DFT results

Calculations on tetragonal TiPd3Zn2 in P4/mmm with MACE-MPA-0 (machine-learned potential) yield a cell volume of 90.08 Å³ and a number of formula units Z of 1. Calculations on beta-MnS in F-43m with OFR2 yield a unit cell volume of 159.7 Å³ and a number of atoms in the cell of 8. With DFT-r2SCAN, we obtain for RbNa3PbO3 in P21 a unit cell volume (Z = 2) of 341.4 Å³. Calculations on KTiVBr6 in C2/c with r²SCAN+U+rVV10 yield a unit cell volume (Z = 4) of 1119 Å³ and a volume per atom of 31.07 Å³. With DFT-PBEsol, we obtain for bcc Fe in Im-3m a unit-cell volume (2 atoms) of 21.65 Å³ and a volume per atom of 10.83 Å³. With r²SCAN+rVV10, we obtain for monoclinic AuRhTe4 in P2/m a unit-cell volume (Z = 1) of 158.9 Å³. Calculations on romarchite (SnO) with optB86b-vdW yield a conventional cell volume (Z = 2) of 70.11 Å³ and a volume per atom of 17.53 Å³. Calculations on rhombohedral BaSrBiAt in R3m with DFT-r2SCAN yield a volume of the conventional unit cell (hexagonal axes) of 549.8 Å³ and a number of formula units Z of 3.